DFT results

formula & space group & case & method & remark & me* [mₑ] \\
\hline
SrMg2P2 & I4/mmm & - & r²SCAN & - & 0.30 \\
NaSrHgBi & F-43m & (001) in-plane biaxial strain of -3% & mTASK & doubtful & 0.27 \\
BaSrScTaO6 & Cm & - & LDA & - & 0.61 \\
Na3FeSiO4(BO3) & P21/m & - & r2SCAN+U & - & 30.00 \\